DFT results

## strontium monocarbide (C2/m)
r2SCAN+rVV10 results
electrons per atom (filled shells, C 2p): 3.4
band centre from the Fermi level (filled shells, C 2p): -4.60 eV

## Hf4S7Se (Cm), 2D sheet, 1 layer
r2SCAN+rVV10 results
cleavage energy: 0.3 J/m2

## O3Ti2Zr4 (C2/m)
SCAN results
remark: doubtful: it includes the strain energy of another functional's geometry
formation energy: -1.9 eV/atom

## AsCa8I4P3 (R-3m), point defect O_As
r2SCAN+rVV10 with HSE06 band edges results
remark: further charges may be stable
transition level above valence band (+1/0): 2.15 eV
transition level below conduction band (+1/0): 0.12 eV

## CuLiMn2O6 (Cm)
r2SCAN+U shifted to the HSE06 gap results
refractive index at long wavelengths: 2.33
electronic permittivity: 5.45
refractive index at 589 nm: 2.71
birefringence at long wavelengths: 0.632
birefringence at 589 nm: 1.005
onset of direct absorption at 1 per μm: 2.14 eV

## CdCu2S2SiTe2 (Fmm2), point defect V_Cu
r2SCAN with HSE06 band edges results
transition level above valence band (0/-1): 0.05 eV
transition level below conduction band (0/-1): 1.12 eV

## AgCuF2S2Sr2 (P-4m2)
r2SCAN results
distance to the next valence band: 0.00 eV

## bulk Janus 3R-molybdenum sulfide selenide
vdW-DF-cx results
formation energy: -0.8 eV/atom

## Ca2BiMnO6 (Cmc21), at 300 K
r2SCAN+U results
lattice thermal conductivity within one 100 nm grain (a): 1.4 W/(m K)
lattice thermal conductivity within one 100 nm grain (b): 0.88 W/(m K)
lattice thermal conductivity within one 100 nm grain (c): 2.2 W/(m K)

## CaF6HgRb2 (Fm-3m)
r2SCAN with spin–orbit coupling results
valence spin splitting: 0.00 meV
valence spin splitting coefficient α: 0.00 eV Å
conduction spin splitting: 0.00 meV
conduction spin splitting coefficient α: 0.00 eV Å

## L12 TiAl3 (Pm-3m), dilute Ru solute
r2SCAN results
remark: it replaces Al
heat of solution at saturation: -0.05 eV
change of volume: -3.6 Å³ per solute atom

## Ga3Mo2S7 (P-6)
vdW-DF3-opt2 results
density: 4.21 g/cm³
energy above competing phases: 13 meV/atom

## NiAu2(NH3)2(CN)4 (C2/c)
r2SCAN+rVV10 results
electron effective mass: 0.49 m_e

## (230)-oriented cadmium telluride surface (Pbca)
r2SCAN results
surface energy: 0.2 J/m2

## Pd8SeSn2 (C2/m)
r2SCAN results
interband ε2 (3 eV): 9.2
interband ε2 (5 eV): 5.9

## Gd3Li4Pb4 (Immm)
r2SCAN results
states at the Fermi level per eV per atom of its element (Gd 5d): 0.34
states at the Fermi level per eV per atom of its element (Gd 4f): 0.032
states at the Fermi level per eV per atom of its element (Pb 6s): 0.012
states at the Fermi level per eV per atom of its element (Pb 6p): 0.29